Crystal & Symmetry & Theory & Remark & Result \\
\hline
VO$_{2}$(M1) & - & DFT (r2SCAN) & - & cell volume (12 atoms) 116.8 Å³; volume per atom 9.730 Å³ \\
RbHgH3 & Pm-3m & DFT-PBEsol & - & cell volume 69.69 Å³; number of atoms in the cell 5 \\
MnFe$_{2}$F$_{8}$ & Cmmm & r2SCAN+U & - & cell volume 592.2 Å³; number of formula units Z 4; volume per atom 13.46 Å³ \\
CuGa$_{2}$VN$_{4}$ & Pc & DFT (r2SCAN) & - & cell volume (Z = 10) 891.2 Å³ \\
CsBiGeS$_{4}$ & P2$_{1}$/c & HSEsol & - & cell volume 795.2 Å³; number of atoms in the cell 28 \\
CoCl$_{2}$ & C2/m & rev-vdW-DF2 & not the ground state & cell volume (Z = 2) 119.5 Å³ \\
AlTe & Fm$\bar{3}$m & MS2 & - & cell volume (8 atoms) 191.5 Å³ \\
ScSe3 & P-31m & rev-vdW-DF2 & - & cell volume 263.8 Å³; number of atoms in the cell 8 \\
Al2InN3 & P-3m1 & DFT-PBEsol & - & cell volume 58.21 Å³; number of formula units Z 1 \\
TaTeS & P2$_{1}$/m & r2SCAN+rVV10 & - & cell volume 140.0 Å³; number of atoms in the cell 6 \\
CoMg & P$\bar{6}$m2 & optB86b-vdW & - & cell volume (2 atoms) 28.12 Å³; volume per atom 14.06 Å³ \\
Zr$_{3}$Ru$_{2}$Si$_{4}$ & C2/m & r2SCAN-L & - & cell volume (Z = 2) 296.9 Å³ \\